{"compound": "HfSe3", "space_group": "P21/m", "system": "+1% uniaxial strain along [100]", "method": "r2SCAN+D3(BJ)", "E_strain [meV/atom]": 0.647, "stress along the uniaxial loading direction (positive for tension) [GPa]": 0.949}
{"compound": "RuAg7", "space_group": "I4/mmm", "method": "HISS", "net magnetization [μ_B/atom]": 0.00}
{"compound": "Pt₂NiZn", "space_group": "Pmmm, orthorhombic", "system": "no spin", "method": "LAK", "density of states within about 0.4 eV of the Fermi energy [states/eV per atom]": 1.122}
{"compound": "a-Zr₀.₆La₀.₄O₁.₈/4H-SiC", "method": "r2SCAN with hybrid band edges", "remark": "a learned potential made the glass; this method failed a lab check: barrier for electrons", "conduction band discontinuity (barrier for electrons) [eV]": 0.223}
{"compound": "MgRuO₄", "space_group": "P2/c, monoclinic", "method": "DFT (r2SCAN)", "remark": "without scattering by spins", "phononic thermal conductivity κph parallel to the crystallographic a axis at 300 K from the BTE at the r2SCAN level [W/(m·K)]": 6.56, "lattice thermal conductivity along the b axis at 300 K (BTE, r2SCAN) [W/(m·K)]": 5.66, "lattice contribution to the c-axis thermal conductivity at 300 K from Boltzmann transport theory at the r2SCAN level [W/(m·K)]": 13.15, "Tr(κL)/3 of the isotopically pure material at 300 K (BTE, r2SCAN functional) [W/(m·K)]": 8.60, "maximum directional lattice thermal conductivity at 300 K from the Boltzmann transport equation with r2SCAN [W/(m·K)]": 13.20}
{"compound": "ScPdZn₂", "space_group": "Fm3̄m, cubic", "method": "DFT (r2SCAN)", "CIELAB lightness": 77, "a* value": 7, "CIELAB b* (+ yellow, − blue)": 17, "C*": 18}
{"compound": "TiHg₂", "space_group": "I4/mmm, tetragonal", "method": "DFT (r2SCAN)", "volumetric mass density [g/cm3]": 12.58, "formation energy with respect to competing phases [meV/atom]": 44, "cohesive energy of the solid [eV per atom]": 1.91, "N(EF) [per eV per atom]": 0.54}
{"compound": "LaVGe3", "space_group": "P63/mmc", "method": "r2SCAN+rVV10", "K0 [GPa]": 94}
{"compound": "CsAu₃S₂", "space_group": "P3̄m1, trigonal", "system": "electron carriers", "method": "r2SCAN + SOC", "Seebeck coefficient (1e+18 cm⁻³ doping, 900 K) [μV K⁻¹]": -665, "Seebeck coefficient (1e+19 cm⁻³ doping, 900 K) [μV K⁻¹]": -468, "Seebeck coefficient (1e+20 cm⁻³ doping, 900 K) [μV K⁻¹]": -282, "Seebeck coefficient (1e+21 cm⁻³ doping, 900 K) [μV K⁻¹]": -127}
{"compound": "Ho₂HgO₄", "space_group": "C2/m, monoclinic", "method": "DFT (r2SCAN)", "Pugh's ductility index (B/G)": 2.35, "speed of sound (longitudinal) [km s⁻¹]": 4.56, "transverse elastic wave velocity vt [km s⁻¹]": 2.38, "average sound velocity [km s⁻¹]": 2.66, "Debye temp. [K]": 324, "minimum lattice thermal conductivity [W/(m·K)]": 0.87}
{"compound": "AlPd₂", "space_group": "I4/mmm, tetragonal", "method": "DFT (r2SCAN)", "remark": "without LO-TO splitting", "maximum zone-center phonon frequency (no LO-TO splitting) [1/cm]": 313}
{"compound": "La2GeWO8", "space_group": "I-4", "method": "r2SCAN shifted to the HSE06 gap", "photon energy at which the direct absorption coefficient reaches 1 μm⁻¹ [eV]": 4.81, "calculated offset of the absorption onset above the band gap [eV]": 0.17, "photon energy at which the direct absorption coefficient reaches 10 μm⁻¹ [eV]": 4.93, "589 nm absorption coefficient due to k-conserving transitions [per μm]": 0.00, "maximum theoretical PV efficiency for a 0.5-micrometer-thick absorber (direct absorption only) [%]": 0.0}
{"compound": "GaAlInBP4", "space_group": "Pm", "method": "DFT (r2SCAN)", "average volume per atom [Å³ per atom]": 19.1}
{"compound": "YMgZrN₃", "space_group": "Cmcm, orthorhombic", "method": "hybrid DFT (HSE06)", "calculated Eg^dir [eV]": 1.75, "calculated Eg (with SOC) [eV]": 1.75}
{"compound": "La6P2Te3Se", "space_group": "C2/m", "method": "r2SCAN+rVV10", "formation enthalpy [eV per atom]": -1.97}
{"compound": "SrLaMgTaO₆", "space_group": "Pc, monoclinic", "system": "F_O, site 2a at 0.0 0.48 0.79", "method": "r2SCAN with HSE06 band edges", "remark": "further charges may be stable", "number of unpaired electrons per defect of charge +1": 0.00, "number of unpaired electrons per defect of charge 0": 1}
{"compound": "Sc5As4Se", "space_group": "Immm", "system": "(105) surface", "method": "DFT (r2SCAN)", "workfunction [eV]": 3.76}
{"compound": "VSn₃Se₈", "space_group": "P3̄m1, trigonal", "method": "rMGGAC", "net magnetization [μ_B/atom]": 0.09}
{"compound": "NaLaP₂O₇", "space_group": "Pnma, orthorhombic", "method": "DFT (r2SCAN)", "me* (DOS) [mₑ]": 21, "effective density of states in the conduction band at 300 K [cm⁻³]": 2.3e+21, "gap to the next-higher conduction band [eV]": 0.00, "hole effective mass [mₑ]": 3.5, "hole DOS effective mass [mₑ]": 8.7, "NV (300 K) [cm⁻³]": 6.4e+20}
{"compound": "amorphous Si60La40 oxide", "method": "DFT (r2SCAN)", "remark": "a learned potential made the glass", "total dielectric constant (electronic + ionic)": 12.398}
{"compound": "LiEuPSe4", "space_group": "Ama2", "method": "LAK", "average volume per atom [Å³ per atom]": 27.1}
{"compound": "YCuTe₂", "space_group": "P4̄2₁m, tetragonal", "method": "r2SCAN + SOC", "spin-splitting energy ΔE (VB) [meV]": 0.00, "VB spin-splitting coefficient α [eV Å]": 0.13, "SOC-induced conduction-band spin splitting [meV]": 0.00}
{"compound": "GaHf₃N₂", "space_group": "P6₃/mmc, hexagonal", "method": "hybrid DFT (HSE06)", "calculated band gap Eg [eV]": 0.00}
{"compound": "As₂Te₂S", "space_group": "P1̄, triclinic", "system": "electron carriers", "method": "r2SCAN + SOC", "remark": "The undoped crystal's own electrons and holes change the coefficient by 10 μV/K or more up to 10¹⁸ per cm³ at 600 K and up to 10¹⁹ at 900 K, and the second set's often at heavier doping and lower temperature too. Those values hang on the gap, and on giving electrons and holes the same relaxation time. r2SCAN usually makes a gap too narrow. HSE06 gives these bands a gap of 0.74 eV", "Seebeck coefficient (1e+18 cm⁻³ doping, 300 K) [μV K⁻¹]": -461, "Seebeck coefficient (1e+19 cm⁻³ doping, 300 K) [μV K⁻¹]": -270, "Seebeck coefficient (1e+20 cm⁻³ doping, 300 K) [μV K⁻¹]": -119, "Seebeck coefficient (1e+21 cm⁻³ doping, 300 K) [μV K⁻¹]": -26}
{"compound": "NiPd₄Al", "space_group": "Cmmm, orthorhombic", "method": "DFT (r2SCAN)", "modulus of rigidity (G) [GPa]": 61, "Young's modulus (Y) [GPa]": 165}
{"compound": "CuV6O15", "space_group": "P-1", "method": "r2SCAN+U", "formation enthalpy [eV per atom]": -2.20}
{"compound": "LiNpO2(PO4)", "space_group": "P-1", "method": "r2SCAN+U", "neptunium 6d occupation number per atom": 1.6, "occupied Np 6d band centre relative to the VBM [eV]": -3.57, "neptunium 5f occupation number per atom": 3.7, "occupied Np 5f band centre relative to the VBM [eV]": -1.42, "phosphorus 3p occupation number per atom": 1.0, "occupied P 3p band centre relative to the VBM [eV]": -4.97}
{"compound": "ordered AgGeSbSe₂.₅S₀.₅", "space_group": "Pc, monoclinic", "method": "DFT (r2SCAN)", "modulus of rigidity (G) [GPa]": 14, "Young's modulus (Y) [GPa]": 36}
{"compound": "MgBeS₂", "space_group": "I4̄2d, tetragonal", "system": "electron carriers", "method": "r2SCAN + SOC", "maximum power factor divided by relaxation time at 300 K with a Seebeck coefficient magnitude of at least 100 μV/K [×10¹⁰ W/(m K² s)]": 2.7, "maximum power factor divided by relaxation time at 600 K with a Seebeck coefficient magnitude of at least 100 μV/K [×10¹⁰ W/(m K² s)]": 7.6, "maximum power factor divided by relaxation time at 900 K with a Seebeck coefficient magnitude of at least 100 μV/K [×10¹⁰ W/(m K² s)]": 22}
{"compound": "Ba₂ZnScSe₅", "space_group": "Cmc2₁, orthorhombic", "method": "r2SCAN+rVV10", "elastic constant C44 [GPa]": 10.3, "elastic constant C55 [GPa]": 28.5, "elastic constant C66 [GPa]": 21.5}
{"compound": "CaIr₂B₂", "system": "(010) thin film, about 9 Å thick", "method": "BLYP", "workfunction [eV]": 3.72}
{"compound": "Pt(NH3)2(NO2)2", "space_group": "C2/m", "method": "r2SCAN + SOC", "spin-splitting energy ΔE (VB) [meV]": 0.00, "VB spin-splitting coefficient α [eV Å]": 0.00, "SOC-induced conduction-band spin splitting [meV]": 0.00, "conduction-band spin-splitting coefficient α [eV Å]": 0.00}